Simulation summary

Calculations on Sr2Zn3Ge (space group Fmmm) with r2SCAN+rVV10 yield a formation energy from the elements of -0.4 eV per atom. With r2SCAN, we obtain for the Sc-Ir-Al compound Sc2Ir2Al (space group Immm) a formation energy from the elements of -1.0 eV per atom.